Simulation summary

Calculations on a vacant S site in GaPSeS3 (P1) (Wyckoff site 1a, x = 0.36, y = 0.86, z = 0.26) with DD-RSH-CAM yield a trap level Et − Ev (2+/+) of 0.89 eV, a trap depth Ec − Et (2+/+) of 2.78 eV, a trap level Et − Ev (+/0) of 1.02 eV, a trap depth Ec − Et (+/0) of 2.65 eV, a trap level Et − Ev (0/-) of 2.68 eV and a trap depth Ec − Et (0/-) of 0.99 eV.
With HSE, we obtain for B vacancy in Lu3B5O12 (Pmna) (site 8i at 0.2 0.47 0.85) (remark: further charges may be stable) a trap level Et − Ev (2-/3-) of 2.55 eV and a trap depth Ec − Et (2-/3-) of 4.62 eV.
With r2SCAN with HSE06 band edges, we obtain for Sb incorporated on the Sn sublattice in BeZnSn2As4 (I-4) (2d site at (0, 0.5, 0.75)) a trap level Et − Ev (+/0) of 0.89 eV and a trap depth Ec − Et (+/0) of 0.26 eV.
With HSE, we obtain for C incorporated on the O sublattice next to a native Ga interstitial in beta-Ga2O3 (C2/m) (remark: C_O–Ga_i(+7) may not be converged; C_O–Ga_i(+6) may not be converged) a trap level Et − Ev (7+/6+) of 1.56 eV and a trap depth Ec − Et (7+/6+) of 2.63 eV.
Calculations on a native Sc interstitial in monoclinic Sc2O3 with r2SCAN with HSE06 band edges yield a trap level Et − Ev (3+/2+) of 3.80 eV, a trap depth Ec − Et (3+/2+) of 1.43 eV, a trap level Et − Ev (2+/+) of 4.20 eV, a trap depth Ec − Et (2+/+) of 1.03 eV and a trap level Et − Ev (+/0) of 5.18 eV.
Calculations on a vacant O site in garnet-type Ca3In2Si3O12 with DD-RSH-CAM (remark: further charges may be stable) yield a trap level Et − Ev (2+/0) of 4.80 eV and a trap depth Ec − Et (2+/0) of 2.73 eV.
With HSE, we obtain for Ca incorporated on the In sublattice in bixbyite In2O3 (Ia-3) (remark: the host may rearrange around Ca_In(+1)) a trap level Et − Ev (+/0) of 0.35 eV and a trap depth Ec − Et (+/0) of 2.26 eV.
With HSE, we obtain for interstitial H in SrAg2SiS4 (I222) a trap level Et − Ev (+/-) of 0.48 eV and a trap depth Ec − Et (+/-) of 1.23 eV.
With PBE0, we obtain for La incorporated on the Ca sublattice next to a vacant F site in fluorite CaF2 a trap level Et − Ev (+/0) of 8.11 eV, a trap level Et − Ev (0/-) of 9.32 eV and a trap level Et − Ev (-/2-) of 9.80 eV.
With HSE, we obtain for a native Ta interstitial in Sr2TaN3 (C2/c) (remark: further charges may be stable) a trap level Et − Ev (5+/3+) of 1.17 eV, a trap depth Ec − Et (5+/3+) of 2.34 eV, a trap level Et − Ev (3+/+) of 1.95 eV, a trap depth Ec − Et (3+/+) of 1.56 eV, a trap level Et − Ev (+/0) of 2.43 eV and a trap depth Ec − Et (+/0) of 1.08 eV.
Calculations on C on O's site in monazite-type BiPO4 (P21/c) (site 4e at 0.35 0.6 0.04) with r2SCAN with HSE06 band edges (remark: further charges may be stable) yield a trap level Et − Ev (4+/0) of 2.60 eV, a trap depth Ec − Et (4+/0) of 2.73 eV, a trap level Et − Ev (0/-) of 2.74 eV, a trap depth Ec − Et (0/-) of 2.59 eV, a trap level Et − Ev (-/2-) of 2.83 eV and a trap depth Ec − Et (-/2-) of 2.50 eV.
Calculations on a vacant Ta site in monoclinic LaTaO4 with r2SCAN with HSE06 band edges (remark: further charges may be stable) yield a trap level Et − Ev (0/-) of 1.74 eV, a trap depth Ec − Et (0/-) of 3.29 eV, a trap level Et − Ev (-/3-) of 2.11 eV, a trap depth Ec − Et (-/3-) of 2.91 eV, a trap level Et − Ev (3-/5-) of 2.23 eV and a trap depth Ec − Et (3-/5-) of 2.79 eV.
Calculations on a vacant Mg site in MgCuP (Pnma) with r2SCAN with HSE06 band edges yield a trap level Et − Ev (0/-) of 0.01 eV, a trap depth Ec − Et (0/-) of 0.48 eV, a trap level Et − Ev (-/2-) of 0.05 eV and a trap depth Ec − Et (-/2-) of 0.45 eV.
With HSE, we obtain for a vacant S site in wurtzstannite Cu2HgGeS4 (Wyckoff site 2a, x = 0, y = 0.34, z = 0.09) a trap level Et − Ev (0/-) of 1.15 eV and a trap depth Ec − Et (0/-) of 0.03 eV.
Calculations on a native Se interstitial in YAgSe2 (P212121) with HSE (remark: further charges may be stable) yield a trap level Et − Ev (0/-) of 1.54 eV and a trap depth Ec − Et (0/-) of 0.51 eV.
With HSE, we obtain for O incorporated on the S sublattice in PtP2S6 (C2) (4c (0.24, -0.0, 0.76)) a trap level Et − Ev (0/-) of 1.45 eV and a trap depth Ec − Et (0/-) of 0.46 eV.